Computed values

## Rh3Zn2Ge (P-3m1)
r²SCAN results
per-atom electron population of the occupied Rh(4d) states: 8.6
centre of gravity of the occupied Rh 4d states with respect to the Fermi energy: -2.66 eV
per-atom electron population of the occupied Zn(3d) states: 10
centre of gravity of the occupied Zn 3d states with respect to the Fermi energy: -7.33 eV
per-atom electron population of the occupied Ge(4s) states: 1.4
centre of gravity of the occupied Ge 4s states with respect to the Fermi energy: -9.97 eV

## Sc2Ru5SnB2 (P4/mbm)
r²SCAN results
per-atom electron population of the occupied Sc(3d) states: 1.7
centre of gravity of the occupied Sc 3d states with respect to the Fermi energy: -2.06 eV
per-atom electron population of the occupied Ru(4d) states: 7.4
centre of gravity of the occupied Ru 4d states with respect to the Fermi energy: -2.30 eV
per-atom electron population of the occupied Sn(5s) states: 1.2
centre of gravity of the occupied Sn 5s states with respect to the Fermi energy: -8.42 eV

## C12H9FOS2 (P2_1)
r2SCAN+rVV10 results
per-atom electron population of the occupied C(2p) states: 2.8
occupied C 2p band center relative to the valence band maximum: -5.18 eV
per-atom electron population of the occupied H(1s) states: 0.7
occupied H 1s band center relative to the valence band maximum: -6.11 eV
per-atom electron population of the occupied O(2p) states: 4.6
occupied O 2p band center relative to the valence band maximum: -3.50 eV

## La2MgZrO6 (P21/c)
r²SCAN results
per-atom electron population of the occupied O(2p) states: 4.9
occupied O 2p band center relative to the valence band maximum: -1.47 eV

## Ba3Au3Sn8 (C2/m)
r²SCAN results
per-atom electron population of the occupied Sn(5p) states: 2.9
centre of gravity of the occupied Sn 5p states with respect to the Fermi energy: -2.72 eV

## CrCo2Ir (Ama2)
r²SCAN results
per-atom electron population of the occupied Cr(3d) states: 5.0
centre of gravity of the occupied Cr 3d states with respect to the Fermi energy: -2.62 eV
per-atom electron population of the occupied Co(3d) states: 7.7
centre of gravity of the occupied Co 3d states with respect to the Fermi energy: -2.76 eV
per-atom electron population of the occupied Ir(5d) states: 8.0
centre of gravity of the occupied Ir 5d states with respect to the Fermi energy: -3.95 eV

## KVOF3 (C2/m)
r2SCAN+U results
per-atom electron population of the occupied F(2p) states: 5.6
occupied F 2p band center relative to the valence band maximum: -4.50 eV

## Ba3Ru2OsO9 (R-3m)
r²SCAN results
per-atom electron population of the occupied Ba(5p) states: 5.9
centre of gravity of the occupied Ba 5p states with respect to the Fermi energy: -12.90 eV
per-atom electron population of the occupied Ru(4d) states: 6.1
centre of gravity of the occupied Ru 4d states with respect to the Fermi energy: -3.77 eV
per-atom electron population of the occupied Os(5d) states: 5.4
centre of gravity of the occupied Os 5d states with respect to the Fermi energy: -5.42 eV